Cd2ZnSe3 [Imm2, No. 44] | PET-OMAD-S+D3(BJ) (machine-learned potential) | cell volume V: 302.9 Å³ | number of formula units Z: 2
ScAl3O6 [Pna21, No. 33] | r2SCAN meta-GGA | unit-cell volume: 392.0 Å³ | number of formula units Z: 4
Mg2HgZnS4 [I-42m, No. 121] | SCAN+rVV10 | conventional cell volume: 354.9 Å³ | number of formula units Z: 2
Zr2TiNbSb2 [P-4m2, No. 115] | GGA-PBEsol | conventional cell volume (6 atoms): 120.9 Å³
RaHfSe3 [Pnma, No. 62] | r2SCAN meta-GGA | cell volume: 576.2 Å³ | number of atoms in the cell: 20 | volume per atom: 28.81 Å³
KLaSn2O6 [Amm2, No. 38] | GGA-PBE | unit-cell volume (20 atoms): 277.6 Å³
Ra2AuAs [Fm-3m, No. 225] | r2SCAN+rVV10 | volume of the unit cell: 535.4 Å³ | number of atoms in the cell: 16 | volume per atom: 33.46 Å³
InLuO3 [Cmcm, No. 63] | HSE06 hybrid DFT | volume of the conventional unit cell (20 atoms): 242.4 Å³
tetragonal zirconium oxysulfide | GGA-PBE | cell volume (Z = 2): 83.32 Å³
SrCa3Se8 [P2] | PET-OMat-S (machine-learned potential) | volume of the conventional unit cell: 329.4 Å³ | number of atoms in the cell: 12 | volume per atom: 27.45 Å³
FeNi [C2/m, No. 12] | r2SCAN meta-GGA | cell volume V (8 atoms): 89.76 Å³
Ca16BiAl23O52 [I-4, No. 82] | r2SCAN meta-GGA | unit cell volume: 2734 Å³ | number of formula units Z: 2